Simulation summary

C₄H₆O₃S₂ [P2₁/c, No. 14] by r²SCAN with spin–orbit coupling -> r²SCAN bandgap including SOC 3.31 eV